Calculated properties

r2SCAN run on melt-quenched amorphous Si35W65 (remark: a learned potential made the glass; this method failed its lab check) finished: total thermal conductivity at 100 K = 1.83 W m⁻¹ K⁻¹, total thermal conductivity at 150 K = 2.58 W m⁻¹ K⁻¹, total thermal conductivity at 200 K = 3.29 W m⁻¹ K⁻¹, total thermal conductivity at 250 K = 3.99 W m⁻¹ K⁻¹, total thermal conductivity at 400 K = 6.08 W m⁻¹ K⁻¹, total thermal conductivity at 500 K = 7.50 W m⁻¹ K⁻¹